crystal  space group  theory  result
Cu3La4Ge  Pmm2  HISS  unit cell volume (8 atoms) 210.5 Å³
chromium gallium carbide MAX phase  -  DFT-LDA  unit cell volume (Z = 2) 83.68 Å³